Computed values

Y6TeO12 (space group R-3), at 300 K
functional: r2SCAN
median heat-carrier MFP: 49 nm
median v_g of heat-carrying phonons: 3.5 km/s
median τ of heat-carrying phonons: 12 ps

MnPd₆Sn intermetallic (space group P4/mmm)
functional: r2SCAN
Drude plasma frequency: 4.46 eV
Fermi velocity v_F (rms): 4.28 ×10⁵ m/s
ρ_0λ product: 12.7 ×10⁻¹⁶ Ω m²
transport spin polarization: 20 %